We ran optB88-vdW on Ta₃SiC (Cmcm) (remark: doubtful: it includes the strain energy of another functional's geometry) and found that its formation energy is -0.61 eV/atom.
We ran r2SCAN on LaSi₃ (P6₃/mmc) and found that its formation energy is -0.39 eV/atom.
We ran MACE-MPA-0 (machine-learned potential) on NaAg₂ScCl₆ (R3) and found that its formation energy is -1.50 eV/atom.
We ran r2SCAN on Zn2N (P-3m1) and found that its formation energy is 0.06 eV/atom.
We ran r2SCAN+rVV10 on BaSr₂Ag₃O₆ (C2/m) (remark: doubtful: it includes the strain energy of another functional's geometry) and found that its formation energy is -1.74 eV/atom.
When Sr₃MgPdO₆ (R-3c) is calculated with r2SCAN, the formation energy is -2.45 eV/atom.
When Cs₂VCl₄F₂ (C2/m) is calculated with r2SCAN+U+rVV10, the formation energy is -2.29 eV/atom.
We ran HSE06 on copper tantalum nitride (CuTaN₂) (Pna2₁) and found that its formation energy is -0.54 eV/atom.